{"compound": "O4ThU", "space_group": "R-3m, #166", "method": "r2SCAN+U", "shortest U–O distance [Å]": 2.39, "shortest Th–O distance [Å]": 2.40}
{"compound": "As2GeY4", "space_group": "I-42d, #122", "method": "r²SCAN", "shortest Y–As distance [Å]": 2.87, "shortest Y–Ge distance [Å]": 2.88}
{"compound": "BaGa2SrZn2", "space_group": "P-3m1, #164", "method": "r²SCAN", "shortest Zn–Ga distance [Å]": 2.61, "shortest Sr–Zn distance [Å]": 3.34, "shortest Ba–Ga distance [Å]": 3.55}
{"compound": "Cu2RuO5", "space_group": "P4mm", "method": "r2SCAN+rVV10", "shortest Ru–O distance [Å]": 1.65, "shortest Cu–O distance [Å]": 1.92}
{"compound": "CrSe8Ta3", "space_group": "P-6m2, #187", "method": "r2SCAN+rVV10", "shortest Cr–Se distance [Å]": 2.50, "shortest Ta–Se distance [Å]": 2.59}
{"compound": "PtSi3Y3", "space_group": "Imm2, #44", "method": "r²SCAN", "shortest Pt–Si distance [Å]": 2.33, "shortest Si–Si bond length [Å]": 2.45, "shortest Y–Si distance [Å]": 2.96}
{"compound": "Cr3Na3O8Sn", "space_group": "R-3m, #166", "method": "r2SCAN+U", "shortest Cr–O distance [Å]": 2.03, "shortest Sn–O distance [Å]": 2.06, "shortest Na–O distance [Å]": 2.41}
{"compound": "CsAgCmSe3", "space_group": "Cmcm, #63", "method": "r2SCAN+rVV10", "shortest Ag–Se distance [Å]": 2.58, "closest curium–selenium separation [Å]": 2.89, "shortest Cs–Se distance [Å]": 3.60}